Formula; Symmetry; Case; Method; Result
W2BeB; #38; -; r²SCAN; "quadrupole coupling size (B) 0.074 MHz; highest NQR line (B) 0.038 MHz"
Nb3Mo2Cu2; #160; 1.5 GPa; PET-OMAD-S (machine-learned potential); volume 15.4 Å³/atom